Calculations on Eu₃Hf₃Sb₄ [Pmma] with r2SCAN yield a unit cell volume of 636.8 Å³ and a number of atoms in the cell of 20.
Calculations on SrMgTi₂O₆ [Fm3̄m] with rigid-ion Morse (force field) yield a volume of the unit cell of 464.2 Å³ and a number of formula units Z of 4.